Computed values

When tetragonal Na2Ti2As2O in No. 139 is calculated with rVV10, the total magnetization per formula unit is 0.46 μ_B. When hexagonal Co2Cu2InTl in No. 187 is calculated with WC (remark: another spin order may be lower), the total magnetization per formula unit is 2.38 μ_B. When Co2Mn7N9 in C2/m is calculated with DFT (r2SCAN), the total magnetization per formula unit is 0.00 μ_B. When VNbO4 in Pmn21 is calculated with AM05+U (remark: another spin order may be lower), the total magnetization per formula unit is 1.87 μ_B. We ran LDA+U on rhombohedral Cr2F3Cl3 in No. 146 (remark: another spin order may be lower) and found that its total magnetization per formula unit is 6.0 μ_B. We ran DFT (r2SCAN) on Sc6HfTa2C6N3 in P-31m and found that its total magnetization per formula unit is 0.00 μ_B. We ran DFT (r2SCAN) on YFe2 in P63/mmc and found that its total magnetization per formula unit is 3.86 μ_B. We ran r²SCAN+rVV10 on triclinic In2TeSe5 in No. 1 and found that its total magnetization per formula unit is 0.00 μ_B. When orthorhombic WFeRuIr in No. 47 is calculated with DFT (r2SCAN), the total magnetization per formula unit is 0.00 μ_B. We ran DFT (r2SCAN) on hexagonal Ta2CN in No. 194 and found that its total magnetization per formula unit is 0.00 μ_B. When triclinic C10H18Cl3EuN2O5 in No. 2 is calculated with r²SCAN+rVV10, the total magnetization per formula unit is 6.00 μ_B. We ran DFT (PBE) on tetragonal CsLi4F5 in No. 111 and found that its total magnetization per formula unit is 0.00 μ_B. We ran DFT (r2SCAN) on hexagonal LuAuSb in No. 194 and found that its total magnetization per formula unit is 0.00 μ_B. We ran r²SCAN+rVV10 on trigonal Rb2GeF6 in No. 164 and found that its total magnetization per formula unit is 0.00 μ_B. We ran r²SCAN+rVV10 on hexagonal Rb3TeSe2 in No. 189 and found that its total magnetization per formula unit is 0.00 μ_B. When cubic PdAsP in No. 198 is calculated with DFT (r2SCAN), the total magnetization per formula unit is 0.00 μ_B. When trigonal Ga4GeSiTe4 in No. 156 is calculated with r²SCAN+rVV10, the total magnetization per formula unit is 0.00 μ_B. When NaCa2N in R-3m is calculated with r²SCAN+rVV10, the total magnetization per formula unit is 0.00 μ_B. When orthorhombic La2(CN2)NCl in No. 65 is calculated with DFT (r2SCAN), the total magnetization per formula unit is 0.00 μ_B. When tetragonal HoZnBiO in No. 129 is calculated with DFT (r2SCAN) (remark: 4f moments left out), the total magnetization per formula unit is 0.00 μ_B. We ran DFT (r2SCAN) on orthorhombic In2GeO2 in No. 63 and found that its total magnetization per formula unit is 0.00 μ_B. We ran DFT (PBE) on rhombohedral LuTaC2 in No. 166 and found that its total magnetization per formula unit is 0.00 μ_B. When CeB3C3 in R3m is calculated with DFT (PBEsol), the total magnetization per formula unit is 0.11 μ_B. When Fe3ScO6 in C2/c is calculated with r²SCAN+U, the total magnetization per formula unit is 0.00 μ_B.